Computed values

Within DFT (r2SCAN), the point defect Vac$_{Ti}$ (q = 0) in cubic Ti$_3$W intermetallic [Fm$\bar{3}$m, cubic] (8c position, (x, y, z) = (0.25, 0.25, 0.25), titanium-rich environment) is found to have a defect formation energy of 0.89 eV. Within hybrid DFT (HSE06), the point defect Zr$_{Cu}$ (q = 0) in orthorhombic zirconium copper phosphide Zr$_2$CuP [Amm2, orthorhombic] (28-atom cell, chemical potentials of the pure elements) (remark: doubtful: it includes the strain energy of another functional's geometry) is found to have a defect formation energy of 2.17 eV. Within MACE-MPA-0 (machine-learned potential), the point defect Se$_{Te}$ (q = 0) in rhombohedral ZnCd$_3$Se$_3$Te [R3m, rhombohedral] (32-atom cell, chemical potentials of the pure elements) is found to have a defect formation energy of -0.45 eV. Within DFT (PBEsol), the point defect Ag$_{In}$ (q = 0) (site 2 of 2) in tetragonal Ti$_{12}$AgIn$_3$ intermetallic [P4/mmm, tetragonal] (32-atom cell, chemical potentials of the pure elements) is found to have a defect formation energy of 0.87 eV.